Calculated properties

PBEsol, harmonic predicts that VCr2B2 [P42/mnm] has an ω_upper/ω_lower for the first phonon band gap (PBEsol, 1 if none) of 1.44, a PBEsol zero-point energy of 77.4 meV per atom and a PBEsol vibrational entropy S_vib at 298 K of 71.0 J/(mol K).

PBEsol predicts that CdPb2S2Se [P-3m1, no. 164] has a minimum optical phonon frequency ω_min at the Γ point (imaginary modes negative) of 50.54 cm^-1, a directionally averaged linear coefficient of thermal expansion (CTE) at 300 K of 18.84 ×10⁻⁶ K⁻¹, a linear thermal expansion coefficient perpendicular to the c axis at 300 K of 15.90 ×10⁻⁶ K⁻¹, a c-axis coefficient of thermal expansion (CTE) at 300 K of 24.71 ×10⁻⁶ K⁻¹, a Grüneisen coefficient at a temperature of 300 K of 2.216 and a C_P(T = 300 K) of 150.84 J/(mol K).

PET-MAD, harmonic, on a structure that the potential relaxed and DFT didn't predicts that Hf9PtRe3Si [P63/mmc, no. 194] (element: Si) has a MLIP ratio of the top to the bottom of the first phonon gap (1 if gapless) of 1.6, a zero-point vibrational energy (ZPVE) from a machine-learning interatomic potential of 25.3 meV per atom, a vibrational entropy at 298 K by a learned potential of 536 J/(mol K), an average vibrational frequency of Si from a machine-learning potential of 309 cm^-1, a MLIP-predicted mean force constant ⟨k⟩ of Si atoms of 163 N/m and an rms displacement of Si along one axis at 0 K from a machine-learned potential of 0.0458 Å.

PBEsol predicts that face-centered cubic elemental lead (Pb) (at 2 gigapascals) has a directionally averaged linear coefficient of thermal expansion (CTE) at 300 K of 18.73 ×10⁻⁶ K⁻¹, a Grüneisen coefficient at a temperature of 300 K of 2.204, a C_P(T = 300 K) of 26.07 J/(mol K) and an entropy S at T = 298.15 K of 60.32 J/(mol K). Experimentally, Pb (Fm-3m) at ambient pressure has a linear thermal expansion coefficient of 28.8 10⁻⁶/K (moderate temperatures, up to 400 F), a Grüneisen parameter of 2.78 (at normal volume (V/V0 = 1)) and a heat capacity of 26.4 J/(mol K) (293 to 373 K, mean over range). Experimentally, Pb (fcc, Fm-3m) at ambient pressure has a standard entropy of 64.8 J/(mol K) (298 K).

PBEsol, harmonic predicts that C2MgNiO6 [R-3, no. 148] has an ω_upper/ω_lower for the first phonon band gap (PBEsol, 1 if none) of 1.55, a PBEsol zero-point energy of 107.4 meV per atom, a PBEsol vibrational entropy S_vib at 298 K of 136 J/(mol K) and a PBEsol harmonic phonon heat capacity C_V at 298 K of 152 J/(mol K).

harmonic phonons (r²SCAN+U, with PBEsol+U's Born charges) predicts that F3NaV [Pnma, no. 62] has an upper limit over lower limit of the lowest-frequency gap in the r2SCAN+U phonon spectrum (set to 1 without a gap) of 1.02, a vibrational zero-point energy at the r2SCAN+U level of 47.7 meV per atom, a vibrational entropy at 298 K (r2SCAN+U) of 124.5 J/(mol K) and a harmonic isochoric heat capacity at 298 K from r2SCAN with a Hubbard U correction of 108.0 J/(mol K).

PET-OMAD-S (machine-learned potential) predicts that GaAlN2 [R3m] has an entropy S at T = 298.15 K of 53.60 J/(mol K).

PBEsol, quasi-harmonic to first order, at constant pressure, with the electrons' part, if any predicts that Ti3Mo2Si3B [P63/mcm] has a PBEsol specific heat at constant pressure at 300 K of 192.6 J/(mol K).